DFT results

La3Au8Al3 (space group Immm) by r²SCAN with the coupling to phonons → electronic specific heat coefficient γ calculated with r2SCAN 24.00 mJ/(mol K²)
Ir2Si (space group No. 225) by r²SCAN with the coupling to phonons → electronic specific heat coefficient γ calculated with r2SCAN 8.60 mJ/(mol K²)
Y2NiIn2Sn4 (space group No. 65) by r²SCAN with the coupling to phonons → electronic specific heat coefficient γ calculated with r2SCAN 12.44 mJ/(mol K²)
NiZnGa (space group No. 194) by r²SCAN with the coupling to phonons → electronic specific heat coefficient γ calculated with r2SCAN 1.98 mJ/(mol K²)
Tm3N2S (space group P-3m1) by r²SCAN with the coupling to phonons → electronic specific heat coefficient γ calculated with r2SCAN 2.88 mJ/(mol K²)